Calculated properties

[hybrid DFT (HSE06)] RhFeLi4O6 in C2: max. abs. magnetic moment per Fe atom (within atomic spheres) = 3.89 μ_B, max. abs. magnetic moment per Rh atom (within atomic spheres) = 0.91 μ_B